Mg2Co3Cu [R-3m, No. 166]
functional: r2SCAN
nearest neighbours (Co–Co): 2.38 Å
nearest neighbours (Co–Cu): 2.48 Å
nearest neighbours (Mg–Cu): 2.80 Å

Ta4NbSn2 [R-3m, No. 166]
functional: r2SCAN
nearest neighbours (Ta–Nb): 2.71 Å
nearest neighbours (Ta–Ta): 2.81 Å
nearest neighbours (Ta–Sn): 2.87 Å

CuAuSe2S2 [P21/m]
functional: r2SCAN
nearest neighbours (Se–S): 2.27 Å
nearest neighbours (Cu–S): 2.30 Å
nearest neighbours (Au–S): 2.38 Å

RbBeH3 [P21/c]
functional: r2SCAN
nearest neighbours (Be–H): 1.42 Å
nearest neighbours (Rb–H): 2.90 Å

Ti2V2C3 [C2/m, No. 12]
functional: r2SCAN
nearest neighbours (V–C): 2.00 Å
nearest neighbours (Ti–C): 2.11 Å

Ag2S [P21212]
functional: r2SCAN+rVV10
nearest neighbours (Ag–S): 2.46 Å

CsK2GaBi2 [Ibam, No. 72]
functional: r2SCAN+rVV10
nearest neighbours (Ga–Bi): 2.84 Å
nearest neighbours (K–Bi): 3.46 Å
nearest neighbours (Cs–Cs): 3.75 Å

Cu3Au2Al [Cmmm, No. 65]
functional: r2SCAN
nearest neighbours (Cu–Al): 2.58 Å
nearest neighbours (Cu–Au): 2.65 Å

zinc telluride [Cmcm, No. 63]
functional: r2SCAN+rVV10
nearest neighbours (Zn–Te): 2.68 Å

BaSrCuO3 [C2/m]
functional: r2SCAN
nearest neighbours (Cu–O): 1.93 Å
nearest neighbours (Sr–O): 2.53 Å
nearest neighbours (Ba–O): 2.63 Å

KV2IO8 [C2/m, No. 12]
functional: r2SCAN
nearest neighbours (V–O): 1.61 Å
nearest neighbours (I–O): 2.05 Å
nearest neighbours (K–O): 2.82 Å

Li4NpO5 [I4/m, No. 87]
functional: r2SCAN
nearest neighbours (Np–O): 1.99 Å
nearest neighbours (Li–O): 2.02 Å